Calculated properties

r2SCAN+rVV10 with HSE06 band edges run on Cs2 O2 in Immm, Cl_O finished: 300 K emission peak width (FWHM) for capture of a CBM electron by the 0 charge state = 0.54 eV
r2SCAN with HSE06 band edges run on Ag1 La1 O1 Te1 in P4/nmm, V_O (remark: further charges may be stable) finished: emission FWHM at room temperature for hole capture in charge state 0 = 0.29 eV